Simulation summary

ScB12/3C-SiC(110) by r2SCAN => interface energy 2.26 J/m²